Calculated properties

Compound; Space group; Functional; Minimum wavelength for anomalous GVD in a waveguide [nm]
Be7C2N2; Fd-3m; MPB, on r2SCAN with the gap of HSE06; 596
O8PbSi3; P3221; MPB, on r2SCAN with the gap of HSE06; 902
BeTaBO5; P21/c; MPB, on r2SCAN with the gap of HSE06; 615